When orthorhombic Al₄CuNiRh₂ (Amm2) is calculated with PET-OMat-S (machine-learned potential), the volume of the unit cell is 210.3 Å³ and the number of atoms in the cell is 16.